crystal, space group, method, specific heat capacity at constant volume cV (T = 298 K) [J/g·K]
SrGeO3, P212121, DFT-r2SCAN, 0.461
triclinic NbRbO3, -, DFT-r2SCAN, 0.437
huntite-type YGa3B4O12, -, DFT-r2SCAN, 0.579
K2Pb3C3O9F2, P63/mmc, r2SCAN+rVV10, 0.374